- TaAs [I41md]: PET-OMAD-S (machine-learned potential) lowest zone-center optical phonon frequency (negative if imaginary) 121.1 1/cm, mean coefficient of linear thermal expansion at T = 300 K 6.690 ×10⁻⁶ K⁻¹, overall Grueneisen parameter (T = 300 K) 1.573, Cp (300 K) 46.86 J/(mol K), third-law entropy at 298.15 K 61.62 J/(mol K)
- rock-salt zirconium mononitride (ZrN) [Fm-3m, #225]: DFT-PBEsol mean coefficient of linear thermal expansion at T = 300 K 6.227 ×10⁻⁶ K⁻¹, overall Grueneisen parameter (T = 300 K) 1.804, Cp (300 K) 40.14 J/(mol K), third-law entropy at 298.15 K 37.98 J/(mol K); vs experiment: linear thermal expansion coefficient = 7.24 10⁻⁶/K (fcc), heat capacity = 42 J/(mol K) (cubic), standard entropy = 9.29 cal/(mol K) (298 K, S298 - S0, without zero-point entropy)